First-principles data

We ran HSE06 on C21H16N2O (Cc) and found that its calculated band gap is 2.24 eV.